Calculated properties

- Sc4SeS5 (space group C2/m, no. 12), at T = 600 K: DFT (r2SCAN) Λ_median of heat-carrying phonons 12 nm, median velocity of the phonons responsible for heat conduction 2.6 km s⁻¹, median heat-carrier lifetime 4.3 ps